breithauptite (nickel antimonide) by AM05 -> unit cell volume (4 atoms) 67.83 Å³
AgIr2Sn2 in P-3m1 by HSE06 -> unit-cell volume (5 atoms) 94.33 Å³, volume per atom 18.87 Å³